Calculated properties

Within r2SCAN, GdPdAuIn (P4/nmm) is found to have a net spin moment of 1.83 μ_B/atom.
LiScSe2 (Pmmn, No. 59) was studied in r2SCAN, where its volume per atom equals 20.8 Å^3/atom.
Within r2SCAN, Mn2OsPt3Zn2 (P4/mmm) is found to have a largest site-resolved magnetic moment of 3.61 μ_B, a net magnetization of 0.00 T, a modulus of the electron spin polarization P(EF) of 0.0 % and a ferromagnetic stabilization energy relative to the lowest competing magnetic order of -144.3 meV per magnetic atom.
Within r2SCAN, SrGeSb (Cmcm, No. 63) is found to have a volume per atom of 29.3 Å^3/atom.
Y2CuO2Br3 (P21/m) was studied in r²SCAN+rVV10, where its density ρ equals 4.92 g/cm³, its energy relative to competing phases equals 39 meV/atom and its crystal binding energy relative to isolated atoms equals 5.37 eV/atom.
Within r2SCAN, NaTiVO4 (P21/m, No. 11) is found to have a formation energy from the elements of -2.80 eV/atom.
Within r2SCAN, MgP2H2F10 (P-1, No. 2) is found to have a density ρ of 2.67 g/cm³, an energy relative to competing phases of 47 meV/atom and a crystal binding energy relative to isolated atoms of 4.01 eV/atom.
Within PBEsol, RhPtCuAl3 (P4mm) is found to have a volume per atom of 13.5 Å^3/atom.
Within r2SCAN, AuGaSiSe4 (I-4, No. 82) is found to have a net spin moment of 0.00 μ_B/atom.
Within PW91, the (010) face of TiSi (Cmmm, No. 65) (16.5 Å thin film) (remark: doubtful: it includes the strain energy of another functional's geometry) is found to have a surface energy σ of 1.07 J m⁻².
Within GLLB-SC, 3C-SiC (F-43m) (at 3 GPa) is found to have a reciprocal of the direction-averaged inverse hole effective mass of 0.512 m_0. As measured, SiC (3C, F-43m) at ambient pressure has a hole mass of 0.45 m_e.
Pb3O2(SO4) (Cmcm, No. 63) was studied in HSE06, where its calculated min. direct gap equals 3.90 eV.
NiAs-type PtSb (P63/mmc, No. 194) was studied in PBEsol with the coupling to phonons, where its linear specific heat coefficient equals 3.51 mJ/(mol K²).
Within LDA, the (100) face of Ge3Si2C (Imm2, No. 44) (3.6 Å thin film) is found to have a VBM depth below vacuum of 5.20 eV.
PrPtCd4 (Cmcm, No. 63) was studied in r2SCAN, where its volume per atom equals 23.2 Å^3/atom.
Au2CuAl (I-4m2, No. 119) was studied in AM05, where its DOS within ~0.2 eV of EF equals 0.245 states/eV per atom.